formula & space group & case & functional & remark & result \\
\hline
HfNa$_{2}$Se$_{3}$ & #12 & - & r²SCAN shifted to the HSE06 gap & - & n(589 nm, E ⊥ ab) 2.60; n$_{b}$(589 nm) 2.82; refractive index n$_{a}$ at 589 nm 2.86 \\
CdMgO$_{8}$Pu$_{2}$ & #65 & - & r2SCAN & - & phonon free energy F$_{ph}$(50 K) 58 meV atom⁻¹; phonon free energy F$_{ph}$(100 K) 56 meV atom⁻¹; phonon free energy F$_{ph}$(200 K) 45 meV atom⁻¹; phonon free energy F$_{ph}$(298 K) 27 meV atom⁻¹; phonon free energy F$_{ph}$(600 K) -69 meV atom⁻¹; phonon free energy F$_{ph}$(1000 K) -252 meV atom⁻¹ \\
Ba$_{2}$InNpO$_{6}$ & #225 & - & r²SCAN shifted to the HSE06 gap & - & absorption threshold for vertical transitions at α = 10 μm⁻¹ 5.37 eV; direct contribution to the absorption coefficient at 589 nm 0.00 per μm; ideal PCE at 0.5 μm absorber thickness (direct transitions only) 1.9 % \\
BaLi$_{3}$P$_{2}$ & #12 & - & r²SCAN+rVV10 & - & B$_{0}$ 42 GPa \\
H$_{6}$NaRuY & #216 & $\mathrm{Mg_{Na}}$ defect, optimal growth conditions for forming the defect & r²SCAN with HSE06 band edges & - & defect formation energy at mid-gap -0.66 eV \\
CdHg$_{2}$MgSe$_{4}$ & #121 & - & r²SCAN and r²SCAN+rVV10 & - & static relative permittivity 15.1 \\
Co$_{2}$NbSi$_{2}$ & #139 & - & PBEsol & - & in-plane ρλ product 17.06 10⁻¹⁶ Ω m²; c-axis resistivity–mean free path product 7.809 10⁻¹⁶ Ω m²; Hill-averaged Poisson ratio 0.276; polycrystalline longitudinal elastic wave velocity v$_{l}$ 7.309 km s⁻¹; polycrystalline transverse sound velocity 4.065 km s⁻¹; elastic Debye temperature θ$_{D}$ 581.1 K \\
AlCuO$_{6}$Te & #102 & (101)-oriented surface, outermost layer O, subsurface Al, from the bulk band edges & HSE06 & - & surface ionisation energy 8.30 eV \\
MnPd$_{3}$Sn & #15 & 119Sn Mössbauer spectrum & r2SCAN & - & Sn Mössbauer shift δ (w.r.t. CaSnO$_{3}$ or SnO$_{2}$) 1.42 mm/s; quadrupole splitting ΔE$_{Q}$ of Sn -0.23 mm/s; tin electric field gradient (V$_{zz}$) 2.63 ×10²¹ V/m²; EFG asymmetry parameter η at the Sn site 0.48 \\
Ag$_{3}$RbTe$_{2}$ & #2 & treated as non-magnetic & r2SCAN & - & calculated minimum direct energy gap 0.69 eV \\
tetragonal Cl$_{5}$CsPb$_{2}$ & - & n-type carriers & r²SCAN+SOC & - & thermopower at 300 K for a doping level of 1e+18 cm⁻³ -552 μV/K; thermopower at 300 K for a doping level of 1e+19 cm⁻³ -354 μV/K; thermopower at 300 K for a doping level of 1e+20 cm⁻³ -164 μV/K; thermopower at 300 K for a doping level of 1e+21 cm⁻³ -63 μV/K \\
GaHfMn & #107 & - & LDA & - & lowest zone-center optical phonon frequency (negative if imaginary) 168.1 cm⁻¹ \\
amorphous Ta55Nb45 oxide & - & - & r²SCAN+rVV10 & a learned potential made the glass; the cells have voids; this method failed its lab check; its conductivities tend to be low & κ$_{AF}$ at 600 K 0.759 W m⁻¹ K⁻¹ \\
Mg$_{2}$Rh$_{3}$V & #65 & - & r2SCAN & - & DOS at the Fermi level 0.29 per eV per atom \\
La2PdPt & P21/m & - & r2SCAN & - & density of states at the Fermi level with spin-orbit coupling 0.70 per eV per atom \\
In$_{5}$La$_{2}$Zn$_{3}$ & #72 & - & r2SCAN & - & DOS at the Fermi level 0.27 per eV per atom \\
ErGa$_{2}$Ni & #63 & - & r2SCAN & - & σ$_{abs}$/V for a small spherical nanoparticle in water at λ = 400–700 nm 16 μm²/μm³; σ$_{abs}$/V for a small spherical nanoparticle in water at λ = 700–1350 nm 5.1 μm²/μm³ \\
melt-quenched amorphous TaNiTi (atomic ratio Ta:Ni:Ti = 71:18:11) & - & - & r2SCAN & a learned potential made the glass & ρ 14.153 g/cc; average coordination number 12.54; bond length (mean) 2.900 angstrom; formation energy per atom 0.043 eV atom⁻¹ \\
β-trisilicon tetranitride & - & $\mathrm{O_{i}}$ defect & HSE06 & - & spin magnetic moment in the +1 charge state 1 Bohr magnetons; spin magnetic moment in the 0 charge state 0 Bohr magnetons \\
Hf2RuSi2 & C2/m & neutral Ru vacancy, 30-atom cell & HSE06 & - & mean density of states in a window of roughly ±0.4 eV centred on E$_{F}$ 0.349 states/eV per atom \\
InAlPAs & R3m & - & r2SCAN & - & volume 24.3 A^3/atom \\
BaNiAtO6 & C2 & for T = 300 K & r²SCAN+U & - & 50% thermal conductivity accumulation frequency 55 cm⁻¹; 90% thermal conductivity accumulation frequency 136 cm⁻¹ \\
Hf5Zr3N2 & Ibam & - & r2SCAN & - & ρ × λ (worst axis) 22.7 ×10⁻¹⁶ Ω m²; spin polarization P of the electric current 5 % \\
AuFO & #148 & - & HSE06 & - & calculated minimum direct energy gap 3.34 eV; calculated band gap including spin-orbit coupling 3.24 eV; calculated minimum direct band gap with spin-orbit coupling 3.32 eV \\